Calculated properties

Calculations on RuW$_3$ (space group Pm$\bar{3}$n, cubic) with PBEsol+DMFT yield a linear specific heat coefficient γ of 11.200 mJ/(mol K²).

With r2SCAN+U, we obtain for AlMnO$_4$ (space group I4$_1$md, tetragonal) an energy above hull (E$_{hull}$) of 125 meV/atom, a density of states at the Fermi level of 0.32 per eV per atom, an unrenormalized Sommerfeld coefficient γ$_0$ of 4.44 mJ/(mol K²) and a calculated density of 4.42 g/cm^3.